First-principles data

According to DFT (r2SCAN), the Hf2MnFe3 (01-12) surface (R-3m) (terminated by half a plane of Hf, with 2 Fe beneath) has a work function Φ of 3.80 eV.
At the DFT (r2SCAN) level, the Ag3Sb (0 1 0) surface (Pmmn) (AgSb-terminated, with 2 Ag beneath) shows a work function Φ of 4.65 eV.
As measured, Fe3O4 (magnetite, Fd-3m) has a work function of 5.2 eV (approximate value). At the DFT (r2SCAN) level, the cubic iron(II,III) oxide (3 1 1) surface (terminated by 4 O, with Fe beneath) shows a work function Φ of 5.28 eV.
According to r²SCAN+rVV10, the cubic Yb4As3 (1 0 0) surface (As-terminated, with 2 Yb beneath) has a work function Φ of 4.11 eV.